| Crystal | Space group | System | Theory | Remark | Result | measured |
|---|---|---|---|---|---|---|
| BaO-ended BaSnO₃(001)–Zr(0001) interface | - | - | r²SCAN+rVV10 with HSE06 band edges | - | n-type Schottky barrier -1.34 eV | - |
| fluorite-type TiH₂ | - | - | DFT (r2SCAN) | - | enthalpy of formation -0.54 eV/atom | formation enthalpy -144 kJ/mol (cubic, 298 K) |
| Rb₃Y₃USe₈ | R3̄m | - | r²SCAN+rVV10 | - | E_coh 4.81 eV/atom; calculated density 4.80 g/cc | - |
| CaPtAl11 | C2/m | - | DFT (r2SCAN) | - | (ρλ)_max (worst transport axis) 16.0 ×10⁻¹⁶ Ω m² | - |
| Be2Si2P3Sb | C2 | on the lattice of Be2Si2P3As | hybrid DFT (HSE06) | - | calculated band gap 1.18 eV | - |
| NbVB₈ | C2/m | - | hybrid DFT (HSE06) | - | volume per atom 8.4 Å^3/atom | - |
| Tl₂Ti₂O₅ | C2/m | - | DFT (r2SCAN) | - | Tl 6s electron count per atom (filled states) 1.8; thallium 6s band centre (filled states only, valence band top at zero) -3.10 eV; Tl 6p electron count per atom (filled states) 0.7; thallium 6p band centre (filled states only, valence band top at zero) -2.93 eV; Ti 3d electron count per atom (filled states) 2.0; titanium 3d band centre (filled states only, valence band top at zero) -3.04 eV | - |
| SrLa₂Co₃O₉ | P1̄ | - | hybrid DFT (HSE06) | - | calculated band gap 0.00 eV | - |
| Sc₅Al₂Bi₂ | Cmce | - | DFT (r2SCAN) | - | (ρλ)_max (worst transport axis) 145 ×10⁻¹⁶ Ω m² | - |
| ZnBeF₄ | I4̄ | - | r²SCAN with spin–orbit coupling | - | r2SCAN band gap with spin-orbit coupling 6.41 eV | - |
| Ba₂CuTeO₆ | C2/m | - | DFT (r2SCAN) | - | E above hull 0.0 meV per atom; E_coh 4.73 eV/atom; calculated density 6.57 g/cc; ΔH_f (incl. SOC) -1.998 eV/atom | - |
| Ba₂Mg₁₇ | R3̄m | - | DFT (r2SCAN) | - | temperature coefficient of resistance (TCR) at room temperature 0.37 % per K; resistivity ρ at T = 77 K 4.9 μΩ·cm; ρ_wire (8 nm, 300 K, best of three axes) 50 μΩ·cm; 300 K current-weighted mean free path of conduction electrons 7.1 nm; Drude lifetime τ_D at room temperature 13 fs; electronic thermal conductivity from the Wiedemann–Franz law at room temperature 22 W m-1 K-1 | - |
| Cs2NiAtO6 | C2/m | - | r²SCAN+U | - | separation of the two highest valence bands in the VBM spin channel 0.12 eV | - |
| SrUO₂(SeO₃)₂ | P1̄ | - | DFT (r2SCAN) | - | stiffness coefficient c24 6.5 GPa; stiffness coefficient c25 0.4 GPa; stiffness coefficient c26 -17.7 GPa; stiffness coefficient c34 6.9 GPa; stiffness coefficient c35 17.7 GPa; stiffness coefficient c36 3.3 GPa | - |
| C₁₈H₁₄O₂Te₂ | P1̄ | - | sX-LDA | - | calculated band gap 0.97 eV | - |
| Sr₂Pd₂SbAs | C2/m | - | DFT-PBEsol | doubtful | mean density of states in a window of roughly ±0.4 eV centred on E_F 0.628 states/eV per atom | - |